GdPd<sub>2</sub>Pb in Fm-3m, #225 by r2SCAN => mass density 11.77 g/cc, crystal binding energy relative to isolated atoms 4.46 eV per atom, DOS at E<sub>F</sub> 0.52 per eV per atom
RbCuNiF6 in Imma by r2SCAN => mass density 4.17 g/cc, energy relative to competing phases -2 meV atom⁻¹, crystal binding energy relative to isolated atoms 3.88 eV per atom, DOS at E<sub>F</sub> 0.22 per eV per atom
Sb2Se2S in Pnma by r2SCAN+rVV10 => mass density 5.29 g/cc, energy relative to competing phases 0 meV atom⁻¹, crystal binding energy relative to isolated atoms 3.11 eV per atom
BaS3 in P-421m by r2SCAN => mass density 3.85 g/cc, energy relative to competing phases -28 meV atom⁻¹, crystal binding energy relative to isolated atoms 4.01 eV per atom [measured: density 3.94 g/cm³]
P2TeO7 in P-1 by rev-vdW-DF2 => mass density 3.90 g/cc
Ca<sub>3</sub>TaSb<sub>5</sub> in P6<sub>3</sub>/mcm, #193 by r2SCAN => mass density 6.29 g/cc, energy relative to competing phases 112 meV atom⁻¹, crystal binding energy relative to isolated atoms 3.67 eV per atom, DOS at E<sub>F</sub> 0.56 per eV per atom
SrHgO2 in R-3m by r2SCAN => mass density 6.58 g/cc, energy relative to competing phases -161 meV atom⁻¹, crystal binding energy relative to isolated atoms 3.84 eV per atom
SmPdHg in P-62m by PBE => mass density 11.16 g/cc, energy relative to competing phases -32 meV atom⁻¹, DOS at E<sub>F</sub> 0.77 per eV per atom
LiZnGe in P-6m2, #187 by r2SCAN => mass density 5.00 g/cc, energy relative to competing phases -9 meV atom⁻¹, crystal binding energy relative to isolated atoms 2.58 eV per atom, DOS at E<sub>F</sub> 0.17 per eV per atom
Y<sub>2</sub>RhSi<sub>2</sub> in C2/m, #12 by r2SCAN => mass density 5.70 g/cc, energy relative to competing phases -4 meV atom⁻¹, crystal binding energy relative to isolated atoms 5.64 eV per atom, DOS at E<sub>F</sub> 0.40 per eV per atom
B19 AuCd in Pmma by r2SCAN+rVV10 => mass density 13.94 g/cc, energy relative to competing phases -14 meV atom⁻¹, crystal binding energy relative to isolated atoms 2.79 eV per atom, DOS at E<sub>F</sub> 0.25 per eV per atom [measured: AuCd (trigonal, P31m): density 14.02 g/cm³ (298 K, X-ray density, X-ray diffraction)]
MgPd2In in Fm-3m by PBEsol => mass density 8.95 g/cc, DOS at E<sub>F</sub> 0.37 per eV per atom
PbV<sub>2</sub>O<sub>7</sub> in R-3, #148 by r2SCAN+U => mass density 3.96 g/cc, energy relative to competing phases 30 meV atom⁻¹
Sr<sub>3</sub>Ge<sub>2</sub>N<sub>2</sub> in P2<sub>1</sub>/m, #11 by PBEsol => mass density 4.77 g/cc, DOS at E<sub>F</sub> 0.16 per eV per atom
TlCuTa<sub>2</sub>Se<sub>4</sub> in R3m, #160 by r2SCAN => mass density 9.28 g/cc, crystal binding energy relative to isolated atoms 4.69 eV per atom, DOS at E<sub>F</sub> 0.26 per eV per atom
PbGeS<sub>3</sub> in Cmce, #64 by r2SCAN => mass density 4.58 g/cc, energy relative to competing phases 28 meV atom⁻¹, crystal binding energy relative to isolated atoms 3.63 eV per atom [measured: PbGeS3 (monoclinic, P21/c): density 5.05 g/cm³]
KTlCl<sub>2</sub> in R-3m, #166 by r2SCAN+rVV10 => mass density 4.17 g/cc, energy relative to competing phases 21 meV atom⁻¹, crystal binding energy relative to isolated atoms 3.21 eV per atom
LaPt3Ag2 in P6/mmm by r2SCAN => mass density 13.40 g/cc, crystal binding energy relative to isolated atoms 5.01 eV per atom, DOS at E<sub>F</sub> 0.504 per eV per atom
double perovskite K<sub>2</sub>AgSbCl<sub>6</sub> by r2SCAN+rVV10 => mass density 2.98 g/cc, energy relative to competing phases 62 meV atom⁻¹, crystal binding energy relative to isolated atoms 3.03 eV per atom
Cs2Pd in P63/mmc by r2SCAN+rVV10 => mass density 5.33 g/cc, crystal binding energy relative to isolated atoms 1.95 eV per atom
Zr<sub>8</sub>P<sub>7</sub> in Fm-3m, #225 by r2SCAN => mass density 5.41 g/cc, energy relative to competing phases 90 meV atom⁻¹, crystal binding energy relative to isolated atoms 6.03 eV per atom, DOS at E<sub>F</sub> 0.66 per eV per atom
Ba<sub>2</sub>GaSbO<sub>6</sub> in Fm-3m, #225 by r2SCAN => mass density 7.13 g/cc, energy relative to competing phases -7 meV atom⁻¹, crystal binding energy relative to isolated atoms 5.07 eV per atom
Li2EuGeS4 in I-42m by r2SCAN => mass density 3.70 g/cc, energy relative to competing phases -22 meV atom⁻¹, crystal binding energy relative to isolated atoms 4.04 eV per atom [measured: density 3.694 g/cm³ (tetragonal, 173 K, calculated from X-ray cell)]
Bi<sub>3</sub>Ni<sub>4</sub>S<sub>3</sub> in P2<sub>1</sub>/m, #11 by r2SCAN+rVV10 => mass density 8.63 g/cc, crystal binding energy relative to isolated atoms 3.97 eV per atom, DOS at E<sub>F</sub> 0.342 per eV per atom
VMnCo3Sn in C2/m by r2SCAN => mass density 8.51 g/cc, energy relative to competing phases -17 meV atom⁻¹, crystal binding energy relative to isolated atoms 4.38 eV per atom, DOS at E<sub>F</sub> 0.31 per eV per atom
Ba<sub>2</sub>Ag<sub>2</sub>CoO<sub>2</sub>Se<sub>2</sub> in I4/mmm, #139 by r2SCAN => mass density 6.80 g/cc, energy relative to competing phases 60 meV atom⁻¹, crystal binding energy relative to isolated atoms 4.30 eV per atom
CrO(OH) in Pnma by r2SCAN+rVV10 => mass density 4.41 g/cc, energy relative to competing phases -10 meV atom⁻¹, crystal binding energy relative to isolated atoms 4.92 eV per atom [measured: density 4.47 g/cm³ (bracewellite, single crystal)]
MgHgCd in Pnma, #62 by r2SCAN => mass density 8.77 g/cc, crystal binding energy relative to isolated atoms 1.20 eV per atom, DOS at E<sub>F</sub> 0.323 per eV per atom
SrPt<sub>2</sub>B<sub>2</sub> in I4/mmm, #139 by r2SCAN => mass density 10.25 g/cc, crystal binding energy relative to isolated atoms 5.53 eV per atom, DOS at E<sub>F</sub> 0.209 per eV per atom
Li<sub>2</sub>HgCl<sub>4</sub> in I-42m, #121 by LDA => mass density 3.84 g/cc
CsKFe<sub>2</sub>Se<sub>4</sub> in C2, #5 by r2SCAN => mass density 4.01 g/cc, energy relative to competing phases 11 meV atom⁻¹, crystal binding energy relative to isolated atoms 3.57 eV per atom
CeRuAl in P-62m, #189 by r2SCAN => mass density 7.78 g/cc, crystal binding energy relative to isolated atoms 5.19 eV per atom, DOS at E<sub>F</sub> 1.14 per eV per atom